DFT results

r2SCAN+rVV10 run on NaLa₃SnS₃ [Pm3̄m, No. 221] (remark: the crystal is unstable) finished: decomposition energy for release of solid S = 2.69 eV per S atom
DFT-PBE run on ScBiAl₂O₆ [R3, No. 146], +0.8% axial strain in the [0001] direction finished: static dielectric constant κ = 28.2